Computed values

At the hybrid DFT (HSE06) level, the (01-1) facet of Fe2B2O5 (iron(II) pyroborate) [P-1, no. 2] (O termination above Fe, from the bulk band edges) shows a surface ionisation energy of 5.37 eV.